First-principles data

| Crystal | Space group | Theory | Result |
|---|---|---|---|
| silver diphosphide (AgP₂) | P2₁/c | r2SCANh | cell volume V 227.0 Å³; number of formula units Z 4 |
| Ga₆P₂AsSb₃ | P3m1 | HSE06 | unit cell volume 299.3 Å³; number of formula units Z 1 |
| TiMoB4 | Pmmm | MACE-MPA-0 (machine-learned potential) | volume of the unit cell 51.91 Å³; number of formula units Z 1 |
| VMo₃N₄ | P2/m | PBEsol | unit-cell volume 75.83 Å³; number of atoms in the cell 8; volume per atom 9.479 Å³ |
| ScLiHfSe₄ | Imma | MACE-MPA-0+D3(BJ) (machine-learned potential) | unit cell volume 664.3 Å³; number of formula units Z 4; volume per atom 23.73 Å³ |
| CsCl-type AgCd | - | PET-OMat-S (machine-learned potential) | unit cell volume (2 atoms) 39.04 Å³; volume per atom 19.52 Å³ |
| Hf₃ZrN₄ | Pm-3m | PBE | unit cell volume 94.51 Å³; number of formula units Z 1 |
| ScBiO3 | P63/mmc | PBE | volume of the conventional unit cell 158.2 Å³; number of atoms in the cell 10; volume per atom 15.82 Å³ |